1. ScRhNiZn (F-43m): LAK volume of the unit cell (Z = 4) 238.0 Å³
2. Au5Co (C2/m, #12): DFT (r2SCAN) (remark: doubtful: the cell may not be fully relaxed) volume of the unit cell (Z = 2) 200.2 Å³
3. helvite (Mn4Be3Si3O12S): r2SCAN+D4 volume of the unit cell (46 atoms) 558.4 Å³, volume per atom 12.14 Å³
4. Ni3TlS4 (Fmm2, #42): DFT (r2SCAN) volume of the unit cell 733.1 Å³, number of formula units Z 4
5. Sn2AuPd (P-3m1, #164): MACE-MPA-0 (machine-learned potential) volume of the unit cell 88.53 Å³, number of atoms in the cell 4, volume per atom 22.13 Å³
6. IrPTe (P2_13, #198): PET-OMAD-S (machine-learned potential) volume of the unit cell 219.8 Å³, number of formula units Z 4
7. Ga2InP2As (P3m1, #156): PET-MAD-S 1.6 (machine-learned potential) volume of the unit cell 137.1 Å³, number of formula units Z 1
8. In12AuPtSr2 (I4/mmm, #139): hybrid DFT (HSE06) volume of the unit cell 847.5 Å³, number of atoms in the cell 32
9. Pt3CaB (P4mm, #99): DFT (r2SCAN) volume of the unit cell 78.53 Å³, number of atoms in the cell 5, volume per atom 15.71 Å³
10. Ag3K3Sb2 (R-3m, #166): DFT (r2SCAN) volume of the unit cell (hexagonal axes) 746.7 Å³, number of formula units Z 3
11. Pu3K4CsO12 (C2/m, #12): r2SCAN+U volume of the unit cell (40 atoms) 682.4 Å³
12. AgAu2 (I4/mmm, #139): SevenNet-0 (machine-learned potential) volume of the unit cell 108.6 Å³, number of atoms in the cell 6